Computed values

| Crystal | Symmetry | Theory | Magnetic moment [μB per formula unit] |
|---|---|---|---|
| Ba2ZnUO6 | Fm-3m | HSE06 | 0.00 |